PET-MAD-S 1.6 (machine-learned potential) predicts that Au6CdSe6Zr [No. 146] has a unit cell volume (hexagonal axes, 42 atoms) of 1066 Å³.